Computed values

Y2NiOs3Si4 (P-4m2); r2SCAN meta-GGA; volume of the unit cell (10 atoms) 162.5 Å³
AlPt3Mg4 (P4/mmm); PET-OMat-S (machine-learned potential); volume of the unit cell 131.9 Å³; number of formula units Z 1
Co2W (Cmcm); MACE-MPA-0 (machine-learned potential); volume of the unit cell (Z = 4) 144.9 Å³
AlInAu2Pd2Ti2 (P-4m2); HSE06 hybrid DFT; volume of the unit cell 131.2 Å³; number of atoms in the cell 8; volume per atom 16.41 Å³
ordered Cr3Sn0.5Si0.5 (P-3); PET-OMat-S (machine-learned potential); volume of the unit cell (24 atoms) 302.7 Å³
LiBaSb (P4/nmm); SevenNet-0 (machine-learned potential); volume of the unit cell 186.6 Å³; number of atoms in the cell 6; volume per atom 31.11 Å³
InCuPt2 (Cmmm); PET-MAD-S 1.6 (machine-learned potential); volume of the unit cell (8 atoms) 124.0 Å³; volume per atom 15.50 Å³
AlBa2GeP (P21/m); DFT-LDA; volume of the unit cell 304.7 Å³; number of atoms in the cell 10; volume per atom 30.47 Å³